First-principles data

Formula & Symmetry & System & Functional & Result \\
\hline
Zr4CN2 & I4/mmm & - & PBEsol & density of states within about 0.2 eV of the Fermi level 0.508 states/eV per atom \\
KAlSi & P4/nmm & - & r2SCAN & phonon-limited resistivity at 300 K 89 μΩ cm \\
Ca$_{25}$Mg$_{2}$O$_{27}$ & R-3m & - & HSE06 & calculated band gap 5.4 eV \\
AuCdSb & F-43m & - & PBEsol & logarithmic mean energy of the phonons that couple 6.3 meV; London penetration depth without defects 46 nm; coherence length without defects 5924 nm; product of λ and the phonons' mean square energy 35 meV² \\
BaZn$_{2}$S$_{3}$ & Pmn2$_{1}$ & - & r2SCAN & volume 24 Å³ per atom \\
scheelite-type yttrium vanadate & - & - & r2SCAN & electronic permittivity 4.59; lowest optical vibration at Γ 152 cm⁻¹; highest vibration at Γ, with the longitudinal shift 920 cm⁻¹; mean frequency of the polar vibrations 221 cm⁻¹ \\
ThOsPN & P4/nmm & no spin & r2SCAN & formation energy -1.3 eV per atom \\
Ca$_{2}$PdCu$_{2}$Zn$_{4}$ & C2/m & - & PET-OMAD, quasi-harmonic to first order (on a structure that the potential relaxed and DFT didn't) & mean linear thermal expansion at 300 K by a learned potential 12.6 10⁻⁶/K; mean linear thermal expansion from 300 to 1000 K by a learned potential 13.0 10⁻⁶/K; mean Grüneisen parameter at 300 K by a learned potential 1.19 \\